When CuCr2Te4 (No. 227) is calculated with phonons alone in PBEsol, with the spins held in order, at 300 K, the phonon-limited resistivity at 300 K is 59.03 μΩ cm and the phonon-limited mean free path of electrons at 300 K is 15.8 nm.